YCrO3 (R-3c) by B3LYP => total spin moment 0.00 μB per formula unit
CrV2AsSe2 (Cmcm) by DFT (r2SCAN) => total spin moment 0.00 μB per formula unit